Within hybrid DFT (HSE06), RaMnSbF (P4/nmm, No. 129) (remark: not the ground state) is found to have a net magnetization of 1.24 μ_B/atom.
Within r²SCAN+U+rVV10, Cs2NiAuO4 (Fdd2, No. 43) is found to have a net magnetization of 0.00 μ_B/atom.
Within DFT-PBEsol, Ti2PdAg (Fm-3m) (on the lattice of Sc2PdAg) is found to have a net magnetization of 0.43 μ_B/atom.
K3Ce2HgS6 (C2/m, No. 12) was studied in r²SCAN+rVV10, where its net magnetization equals 0.00 μ_B/atom.